AgCuZnGeTe4 (I-4) by r2SCAN+rVV10 → formation energy relative to the convex hull 25 meV per atom, atomization energy per atom 3.06 eV/atom, density of states at the Fermi level 0.04 per eV per atom, unrenormalized Sommerfeld coefficient γ0 0.72 mJ/(mol K²), density 6.00 g/cm^3, heat of formation with spin-orbit effects included -0.170 eV/atom
ordered Hg0.5Cd0.5Te (R3m) by r2SCAN+rVV10 → vib. entropy (50 K) 26.8 J/(mol K), vib. entropy (100 K) 51.8 J/(mol K), vib. entropy (200 K) 83.2 J/(mol K), vib. entropy (298 K) 102.4 J/(mol K), vib. entropy (600 K) 136.8 J/(mol K), vib. entropy (1000 K) 162.2 J/(mol K)
Sc2InSe (P63/mmc) by r2SCAN → formation energy relative to the convex hull 62 meV per atom, atomization energy per atom 4.38 eV/atom, density of states at the Fermi level 0.61 per eV per atom, unrenormalized Sommerfeld coefficient γ0 5.76 mJ/(mol K²), density 5.23 g/cm^3
PaZrBr5 (P21/m) by r2SCAN+rVV10 → formation energy relative to the convex hull 89 meV per atom, atomization energy per atom 4.39 eV/atom, density of states at the Fermi level 0.08 per eV per atom, unrenormalized Sommerfeld coefficient γ0 1.40 mJ/(mol K²), density 6.02 g/cm^3, heat of formation with spin-orbit effects included -1.486 eV/atom
hcp scandium (Sc) by r2SCAN → mean coefficient of linear thermal expansion at T = 300 K 8.085 ppm/K, mean Gruneisen parameter ⟨γ⟩ (300 K) 0.804, heat capacity Cp at 300 K 25.08 J/(mol K), S(298.15 K) 34.30 J/(mol K) [expt.: linear thermal expansion coefficient 10.2 10⁻⁶/K (α, polycrystal, 298 K), Grüneisen parameter 1.16 (hcp (α), 298 K), heat capacity 25.52 J/(mol K) (hexagonal), standard entropy 34.78 J/(mol K) (298 K)]
CuCo3(PO4)4 (Pm) by r2SCAN+U → vib. entropy (50 K) 22 J/(mol K), vib. entropy (100 K) 86 J/(mol K), vib. entropy (200 K) 238 J/(mol K), vib. entropy (298 K) 377 J/(mol K), vib. entropy (600 K) 698 J/(mol K), vib. entropy (1000 K) 979 J/(mol K)
YRh2GeAs (I4mm) by PBEsol+DMFT → Sommerfeld parameter γ 8.425 mJ/(mol K²)
LaAu5Si2 (Immm) by r2SCAN → formation energy relative to the convex hull 34 meV per atom, atomization energy per atom 4.23 eV/atom, density of states at the Fermi level 0.31 per eV per atom, unrenormalized Sommerfeld coefficient γ0 5.92 mJ/(mol K²), density 12.63 g/cm^3, heat of formation with spin-orbit effects included -0.450 eV/atom